Computed values

We ran r2SCAN on La₂Cd₁₄Zn₃ (R3̄m) and found that its volume per atom is 21.5 A^3/atom.
We ran PBEsol on LaCo₄Tl₄ (I4/m) (remark: the magnetic order is undecided) and found that its largest local moment is 1.41 Bohr magnetons, its magnetization is 0.00 T, its absolute spin polarisation at the Fermi level is 0.0 % and its energy gain of the FM state over the most stable alternative spin configuration is -1 meV per magnetic atom.
When beryllium (Be) (P6₃/mmc) is calculated with r2SCAN, the electronic DOS in a window of about ±0.2 eV centered on the Fermi energy is 0.056 states/eV per atom, the free-carrier plasma energy averaged over all directions is 5.907 eV, the basal-plane Drude plasma energy ħω_p is 6.348 eV, the bare c-axis plasma frequency ωp,c is 4.905 eV, the orientation-averaged ρλ product is 19.06 10⁻¹⁶ Ω m² and the product of resistivity and electron mean free path in the ab plane is 16.89 10⁻¹⁶ Ω m².
We ran r2SCAN+U on V3O4 (I41md) and found that its volume per atom is 10.8 A^3/atom.
When Nb3ReOs2 (P-3m1) is calculated with r2SCAN, the volume per atom is 16.1 A^3/atom.
We ran r2SCAN+rVV10 on HgScO₂ (R3̄m) and found that its width of the transparency window above the lowest plasmon is 0.93 eV, its width of the hyperbolic energy window is 0.17 eV, its CIE 1976 a,b chroma is 10, its CIELAB L* is 51, its red–green coordinate a* is -9 and its b* is -6.
When Ce₃Co₃As₄ (I4̄3d) is calculated with PBE, the E_form is -0.84 eV per atom.
When NaLi₂VO₄ (I4̄2m) is calculated with r2SCAN+rVV10, the volume per atom is 11.0 A^3/atom.
When LaMgAlSi₂ (P3m1) is calculated with r2SCAN, the mass per unit volume is 3.53 g/cc, the formation energy ΔEcp relative to the most competing phases is 49 meV per atom, the cohesive energy Ec is 4.17 eV per atom and the DOS at the Fermi level is 0.09 per eV per atom.
We ran r2SCAN on GaAl₂P₂As (I4̄m2) and found that its volume per atom is 21.3 A^3/atom.
We ran HSEsol on Sn3Si2GeC6 (Cm) and found that its calculated band gap Eg is 1.77 eV.
When CsK₃Te (Pm3̄m) is calculated with HSE06, the calculated band gap Eg is 0.00 eV.
We ran revPBE on RbSe₂ (I4/mmm) (remark: doubtful: it includes the strain energy of another functional's geometry) and found that its E_form is -0.44 eV per atom.
We ran r2SCAN+rVV10 on Ca3SbN (Pm-3m) and found that its mass per unit volume is 3.77 g/cc and its cohesive energy Ec is 4.18 eV per atom.
We ran r2SCAN on a (101̄1)-oriented T2-MgAl₂C₂ surface (P3̄m1) (5.2 Å slab) and found that its γ_surf is 1.61 J/m^2.
We ran r2SCAN, harmonic on Ca₄NiO₆ (R3̄c) (element: Ca) and found that its r2SCAN frequency of the lowest optical mode at Γ (negative values denote imaginary frequencies) is 121 cm-1, its highest Γ-point phonon frequency without LO-TO splitting (r2SCAN) is 580 cm-1, its lowest r2SCAN vibrational frequency among modes that double the unit cell (negative for an imaginary mode) is 90 cm-1, its softest unstable phonon frequency calculated with the r2SCAN functional (negative, or 0 if there is none) is 0 cm-1, its r²SCAN maximum phonon frequency ω_max is 615 cm-1 and its first moment of the normalized r2SCAN phonon density of states is 336 cm-1.
We ran r2SCAN on vanadium(III) fluoride (VF₃) (Imma) and found that its magnetic moment is 0.50 Bohr magnetons per atom.
When LaAuSn (F4̄3m) is calculated with PBE, the volume per atom is 28.6 A^3/atom.
We ran an independent-particle absorption spectrum (r2SCAN+U, shifted to HSE06's gap) on Al3CrO6 (R3) (gap: HSE06, wavelength: 589, thickness: 500) and found that its calculated optical absorption edge minus bandgap is 0.08 eV, its difference in optical absorption threshold between polarizations is 0.09 eV, its absorption coefficient at 589 nm is 0.00 per μm, its maximum theoretical power conversion efficiency (PCE) of a solar absorber layer 500 nm thick is 0.0 %, its refractive index at 589 nm is 1.85 and its Δn at 589 nm is 0.011.
We ran rev-vdW-DF2 on antifluorite cuprous telluride and found that its mass per unit volume is 7.29 g/cc and its DOS at the Fermi level is 0.037 per eV per atom. Experimentally, Cu2Te (phase not stated) has a density of 7.27 g/cm³.
We ran PBEsol on double perovskite Ba₂YSbO₆ (window: 700 1400) and found that its highest Γ-point phonon frequency without LO–TO splitting is 749 cm-1.
We ran PBEsol on the (100) surface of PtNiSi2 (Pmn21) (5.3 Å film) (remark: doubtful: it includes the strain energy of another functional's geometry) and found that its γ_surf is 1.95 J/m^2.
We ran r2SCAN on HgSnF₆ (R3̄) and found that its calculated Kane energy at the minimum direct band gap is 0.00 eV.
When Cu₄Re₃O₁₃ (P4̄2m) is calculated with r2SCAN, the mass per unit volume is 2.99 g/cc, the formation energy ΔEcp relative to the most competing phases is 100 meV per atom, the cohesive energy Ec is 5.03 eV per atom and the DOS at the Fermi level is 0.50 per eV per atom.